Computed values

S3SeW2 (space group Pc), nanosheet, 2L | HSE03 | computed E_gap: 1.70 eV